DFT results

At the HSE06 level, Al6Be2O11 (No. 2) shows a HSE06 bulk modulus of 229 GPa, a shear modulus (HSE06) of 147 GPa and an E (HSE06) of 364 GPa.
According to HSE06, As3RbZn4 (No. 123) has a HSE06 bulk modulus of 35 GPa, a shear modulus (HSE06) of 20 GPa and an E (HSE06) of 49.8 GPa.